DFT results

r2SCAN+DMFT at 600 K with a fixed double counting gives L12 FeNi3 [Pm-3m] (double counting: fixed, bands: r2scan, kelvin: 600) a DMFT magnetic-ion character of the band-edge states (lesser of the two edge values, 0 if there is no gap or a broad band defines it) of 0.00 % and a mean long-time local moment on iron in dynamical mean-field theory of 2.51 μ_B. r2SCAN gives In$_2$Ag$_9$Ba [#166] an abs(C$_Q$) for In of 56.8 MHz and a highest pure quadrupole resonance frequency of indium of 9.46 MHz. r2SCAN+rVV10 predicts that AlCdAsSe [#160] has an ab-plane hole mass of 0.41 m_0 and a m$_h$* (∥ c) of 1.4 m_0. PBEsol on HSE06 bands+SOC predicts that Li$_2$NaKTe$_2$ [#99] has an orientation-averaged electron mobility at 300 K of 80.44 cm2/V·s, a μ$_e$,ab (300 K) of 84.26 cm2/V·s and a μ$_e$,∥c (300 K) of 72.79 cm2/V·s. r2SCAN predicts that GaTa$_3$N [#63] has an elastic constant C$_{11}$ of 343 GPa, an elastic constant C$_{12}$ of 204 GPa, an elastic constant C$_{13}$ of 201 GPa, an elastic constant C$_{22}$ of 336 GPa, an elastic constant C$_{23}$ of 150 GPa and an elastic constant C$_{33}$ of 439 GPa. G0W0+BSE predicts that chalcopyrite ZnSiN$_2$ (at p = 10 GPa) has a real part of the complex refractive index at 589 nm with excitonic effects of 2.264. Measurements on ZnSiN2 (Pna21) find a refractive index of 2.179 (film, at 676.4 nm, in the basal plane, TE min guided mode, assumed to be n_x). r2SCAN gives Ni$_9$FeTa$_2$ [#123] a shortest Fe–Ni bond length of 2.51 Å, a distance between nearest nickel atoms of 2.51 Å and a shortest Ta–Ni bond length of 2.52 Å. r2SCAN gives the (001) Al$_3$Co$_2$La$_3$ surface [#63] an E$_{surf}$ of 0.8 J/m².